First-principles data

YPdGe2 in Cmcm; r2SCAN; formation energy: -0.76 eV/atom
tetragonal In5CuSr in P4/mmm; r2SCAN; formation energy: -0.24 eV/atom